Calculated properties

According to DFT (PBEsol), strontium orthosilicate (No. 11) has an electron effective mass m* of 0.44 m0.
At the r²SCAN+rVV10 level, cesium potassium hafnium selenide (CsKHfSe<sub>3</sub>) (No. 15) shows an electron effective mass m* of 1.60 m0.
According to r2SCAN meta-GGA, Pb<sub>2</sub>CaAs<sub>2</sub>O<sub>6</sub> (No. 12) has an electron effective mass m* of 0.61 m0.
According to r2SCAN meta-GGA, barium palladium oxide (BaPdO<sub>3</sub>) (No. 194) has an electron effective mass m* of 1.30 m0.
At the r²SCAN+rVV10 level, C8H9NO (P-1) shows an electron effective mass m* of 1.80 m0.
According to DFT (PBEsol), Re2AlGaSi2 (P21/m) ((2,2) superlattice) (remark: doubtful: the gap is so narrow that the bands may be inverted) has an electron effective mass m* of 0.52 m0.
At the r²SCAN+rVV10 level, C<sub>9</sub>H<sub>11</sub>ClN<sub>4</sub> (No. 2) shows an electron effective mass m* of 9.60 m0.
At the r²SCAN+U level, V<sub>5</sub>O<sub>9</sub>B (No. 36) shows an electron effective mass m* of 30.00 m0.
At the r²SCAN+U level, Cs2UF6 (Immm) shows an electron effective mass m* of 40.00 m0.
At the r2SCAN meta-GGA level, bismuth scandate (No. 160) shows an electron effective mass m* of 0.52 m0.
At the DFT (PBEsol) level, Ga<sub>2</sub>In<sub>3</sub>P<sub>4</sub>As (No. 119) (under 1.5 GPa pressure) shows an electron effective mass m* of 0.06 m0.
According to r²SCAN+U, thorium vanadium oxide (ThV<sub>2</sub>O<sub>6</sub>) (No. 12) has an electron effective mass m* of 5.30 m0.
According to DFT (PBEsol), NbFr<sub>2</sub>SeBr<sub>5</sub> (No. 107) has an electron effective mass m* of 1.33 m0.
According to DFT (PBEsol), AgCd2GaS4 (Pmn21) has an electron effective mass m* of 0.12 m0.
According to r2SCAN meta-GGA, 3R-silver gallium oxide has an electron effective mass m* of 0.35 m0.
At the r2SCAN meta-GGA level, calcium platinum oxide (Ca<sub>2</sub>PtO<sub>4</sub>) (No. 65) shows an electron effective mass m* of 1.28 m0.
According to rVV10, Sn2Bi2STe4 (P-3m1) (remark: doubtful: the gap is so narrow that the bands may be inverted) has an electron effective mass m* of 0.10 m0.
According to r2SCAN meta-GGA, YOsH5 (Cmcm) has an electron effective mass m* of 0.71 m0.
At the r²SCAN+rVV10 level, Ca2PbGeCl8 (P2/m) shows an electron effective mass m* of 0.75 m0.
According to r2SCAN meta-GGA, InBa<sub>3</sub>B<sub>9</sub>O<sub>18</sub> (No. 176) has an electron effective mass m* of 0.66 m0.
According to r2SCAN meta-GGA, terbium copper antimonide (Tb<sub>3</sub>Cu<sub>3</sub>Sb<sub>4</sub>) (No. 220) has an electron effective mass m* of 0.27 m0.
At the r2SCAN meta-GGA level, strontium plutonium oxide (SrPuO<sub>4</sub>) (No. 12) shows an electron effective mass m* of 6.20 m0.
At the r²SCAN+U+rVV10 level, KSnVCl6 (P312) shows an electron effective mass m* of 4.60 m0.
According to r2SCAN meta-GGA, SnNaCs<sub>2</sub>OF<sub>5</sub> (No. 107) has an electron effective mass m* of 0.58 m0.
At the HSE06 hybrid DFT level, potassium praseodymium yttrium sulfide (K<sub>3</sub>Pr<sub>2</sub>YS<sub>6</sub>) (No. 12) shows an electron effective mass m* of 0.61 m0.
At the DFT-LDA level, beryllium zinc selenide (BeZn<sub>3</sub>Se<sub>4</sub>) (No. 215) (+3% axial strain in the [001] direction) shows an electron effective mass m* of 0.12 m0.
According to r2SCAN meta-GGA, indium monosulfide (No. 58) has an electron effective mass m* of 0.37 m0. In the lab, InS (Pnnm) shows an electron mass of 0.4 m_e (orthorhombic).
According to DFT (PBEsol), MgRbAsBrCl<sub>5</sub> (No. 1) has an electron effective mass m* of 1.50 m0.
According to r²SCAN+U, rubidium potassium uranium bromide (Rb<sub>2</sub>KUBr<sub>6</sub>) (No. 12) has an electron effective mass m* of 0.67 m0.
At the r2SCAN meta-GGA level, cesium silver calcium telluride (CsAgCaTe<sub>2</sub>) (No. 119) shows an electron effective mass m* of 0.23 m0.
At the r²SCAN+U+rVV10 level, KMo2O2Cl7 (C2/c) shows an electron effective mass m* of 14.00 m0.
According to r²SCAN+rVV10, Na3AgU2Te6 (C2/m) has an electron effective mass m* of 2.70 m0.